DFT (r2SCAN) predicts that TiFeCo<sub>2</sub> (space group P4/mmm, No. 123) has a cell volume V of 99.12 Å³ and a number of formula units Z of 2.